Calculated properties

amorphous Hf55Ta34Y11 oxide
functional: r2SCAN+rVV10
remark: a learned potential made the glass; this method failed its lab check; its conductivities tend to be low
Allen-Feldman thermal conductivity at 600 K: 0.959 W m⁻¹ K⁻¹

a-TiO2–ZrO2 (60 mol% TiO2, 40 mol% ZrO2)
functional: r2SCAN+rVV10
remark: a learned potential made the glass; this method failed its lab check; its conductivities tend to be low
Allen-Feldman thermal conductivity at 100 K: 0.496 W m⁻¹ K⁻¹
Allen-Feldman thermal conductivity at 150 K: 0.734 W m⁻¹ K⁻¹
Allen-Feldman thermal conductivity at 200 K: 0.908 W m⁻¹ K⁻¹
Allen-Feldman thermal conductivity at 250 K: 1.03 W m⁻¹ K⁻¹
Allen-Feldman thermal conductivity at 400 K: 1.23 W m⁻¹ K⁻¹
Allen-Feldman thermal conductivity at 500 K: 1.29 W m⁻¹ K⁻¹

amorphous Ta38Al36Ti26 oxide
functional: r2SCAN+rVV10
remark: a learned potential made the glass; this method failed its lab check; its conductivities tend to be low
Allen-Feldman thermal conductivity at 600 K: 1.04 W m⁻¹ K⁻¹

a-ZrO2–TiO2–Al2O3–HfO2 (74.3 mol% ZrO2, 14.7 mol% TiO2, 4.7 mol% Al2O3, 6.3 mol% HfO2)
functional: r2SCAN+rVV10
remark: a learned potential made the glass; this method failed its lab check; its conductivities tend to be low
Allen-Feldman thermal conductivity at 100 K: 0.471 W m⁻¹ K⁻¹
Allen-Feldman thermal conductivity at 150 K: 0.689 W m⁻¹ K⁻¹
Allen-Feldman thermal conductivity at 200 K: 0.850 W m⁻¹ K⁻¹
Allen-Feldman thermal conductivity at 250 K: 0.964 W m⁻¹ K⁻¹
Allen-Feldman thermal conductivity at 400 K: 1.15 W m⁻¹ K⁻¹
Allen-Feldman thermal conductivity at 500 K: 1.20 W m⁻¹ K⁻¹

amorphous Ge30S40Se30
functional: r2SCAN+rVV10
remark: a learned potential made the glass; this method failed its lab check; its conductivities tend to be low
Allen-Feldman thermal conductivity at 600 K: 0.170 W m⁻¹ K⁻¹

a-ZnO–SnO2–SiO2 (53 mol% ZnO, 30 mol% SnO2, 17 mol% SiO2)
functional: r2SCAN+rVV10
remark: a learned potential made the glass; this method failed its lab check; its conductivities tend to be low
Allen-Feldman thermal conductivity at 600 K: 0.823 W m⁻¹ K⁻¹

amorphous Hf34Al31Si29La6 oxynitride with 13% N
functional: r2SCAN+rVV10
remark: a learned potential made the glass; this method failed its lab check; its conductivities tend to be low
Allen-Feldman thermal conductivity at 100 K: 0.338 W m⁻¹ K⁻¹
Allen-Feldman thermal conductivity at 150 K: 0.487 W m⁻¹ K⁻¹
Allen-Feldman thermal conductivity at 200 K: 0.601 W m⁻¹ K⁻¹
Allen-Feldman thermal conductivity at 250 K: 0.686 W m⁻¹ K⁻¹
Allen-Feldman thermal conductivity at 400 K: 0.834 W m⁻¹ K⁻¹
Allen-Feldman thermal conductivity at 500 K: 0.883 W m⁻¹ K⁻¹

a-Ge36Sb32Te32 (at.%)
functional: r2SCAN+rVV10
remark: a learned potential made the glass; this method failed its lab check; its conductivities tend to be low
Allen-Feldman thermal conductivity at 100 K: 0.149 W m⁻¹ K⁻¹
Allen-Feldman thermal conductivity at 150 K: 0.156 W m⁻¹ K⁻¹
Allen-Feldman thermal conductivity at 200 K: 0.158 W m⁻¹ K⁻¹
Allen-Feldman thermal conductivity at 250 K: 0.160 W m⁻¹ K⁻¹
Allen-Feldman thermal conductivity at 400 K: 0.161 W m⁻¹ K⁻¹
Allen-Feldman thermal conductivity at 500 K: 0.161 W m⁻¹ K⁻¹